Calculated properties

| crystal | space group | method | result |
|---|---|---|---|
| 3C-Ag | - | PET-OMat-S (machine-learned potential) | unit cell volume (4 atoms) 71.45 Å³; volume per atom 17.86 Å³ |
| osbornite (TiN) | - | PW91 | unit cell volume (Z = 4) 77.21 Å³ |
| Ba2TiNbO6 | P4/mmm | MACE-MPA-0 (machine-learned potential) | unit cell volume 137.7 Å³; number of formula units Z 1 |
| AlTa₃C | Pm3̄m, #221 | DFT-r2SCAN | cell volume V 77.79 Å³; number of atoms in the cell 5 |
| GaPdW₄S₈ | F4̄3m, #216 | HSE12s | volume of the unit cell (Z = 4) 1005 Å³ |
| CoAu5 | P4/mmm | EAM (force field) | unit cell volume 95.89 Å³; number of atoms in the cell 6 |
| Al₄Ga₄Fe₄Sc | I4/mmm, #139 | DFT-r2SCAN | unit-cell volume (26 atoms) 370.8 Å³ |
| NbW₃ | Pmm2, #25 | r²SCAN+rVV10+SOC | unit cell volume 132.2 Å³; number of atoms in the cell 8 |
| WC-type NbN | - | rMS-RPBEl | conventional cell volume (Z = 1) 21.71 Å³ |
| Co2NiCu3Sn6 | R-3 | N12 | unit-cell volume (hexagonal axes, 36 atoms) 620.5 Å³; volume per atom 17.24 Å³ |
| CaLuRuH6 | F-43m | DFT-r2SCAN | unit-cell volume 347.0 Å³; number of atoms in the cell 36 |
| InCs₆As₃ | P2₁/m, #11 | r²SCAN+rVV10 | unit cell volume (Z = 2) 780.8 Å³ |
| GaScN₂ | P4/mmm, #123 | SevenNet-0 (machine-learned potential) | unit cell volume 43.05 Å³; number of formula units Z 1; volume per atom 10.76 Å³ |
| BeK₄P₂ | R3̄m, #166 | HSE06+D3 | unit-cell volume (hexagonal axes) 628.3 Å³; number of atoms in the cell 21 |
| BeSe | P3̄m1, #164 | DFT (LDA) | cell volume V 69.93 Å³; number of formula units Z 2; volume per atom 17.48 Å³ |
| Mn₃NaB₂O₉ | C2/m, #12 | DFT-r2SCAN | volume of the unit cell 293.1 Å³; number of atoms in the cell 30 |
| Al₃ZnBa | I4mm, #107 | r²SCAN+SOC | unit cell volume 227.0 Å³; number of atoms in the cell 10 |
| Cu₂SrGeSe₄ | Ama2, #40 | DFT-r2SCAN | unit-cell volume (Z = 4) 833.0 Å³ |
| HgPb₂S₃ | I4/mmm, #139 | MACE-MPA-0 (machine-learned potential) | volume of the conventional unit cell (Z = 2) 313.9 Å³ |
| Sn₂Ca₄SeS₇ | Pm, #6 | MACE-MPA-0 (machine-learned potential) | unit cell volume 332.3 Å³; number of atoms in the cell 14 |
| L12 TiPt3 | Pm-3m | MS-PBEl | conventional cell volume 59.34 Å³; number of atoms in the cell 4; volume per atom 14.84 Å³ |
| PtMnO₃ | R3̄, #148 | r²SCAN+U | cell volume (hexagonal axes, 30 atoms) 343.5 Å³ |
| AlIr2O6 | Pbcn | DFT-r2SCAN | unit cell volume (36 atoms) 359.3 Å³; volume per atom 9.980 Å³ |
| Zn3CoF8 | C2/m | DFT-r2SCAN | unit-cell volume 278.0 Å³; number of atoms in the cell 24 |
| LaHCl2 | R3m | HSE06+D3(BJ) | unit cell volume (hexagonal axes, Z = 3) 259.7 Å³ |
| GaNi₂Zn | Fm3̄m, #225 | DFT-HSE06 | conventional cell volume 190.1 Å³; number of formula units Z 4 |
| CdZn₅Ni₄Pd₂ | I4/mmm, #139 | SevenNet-0 (machine-learned potential) | cell volume 323.9 Å³; number of formula units Z 2 |
| Hf₂SiC | P6₃/mmc, #194 | MS2 | unit cell volume (8 atoms) 121.5 Å³ |
| C₂H₂CdIN₃S | Pbcn, #60 | r²SCAN+rVV10 | unit cell volume (80 atoms) 1302 Å³; volume per atom 16.28 Å³ |
| cubic perovskite TiBaO₃ | - | optB88-vdW | unit cell volume (5 atoms) 65.47 Å³; volume per atom 13.09 Å³ |
| PtCoSr₂O₆ | P1̄, #2 | r²SCAN+U | volume of the conventional unit cell 121.3 Å³; number of atoms in the cell 10 |
| AlHg₂CuTe₄ | Pmn2₁, #31 | DFT-PBEsol | conventional cell volume 486.5 Å³; number of atoms in the cell 16; volume per atom 30.41 Å³ |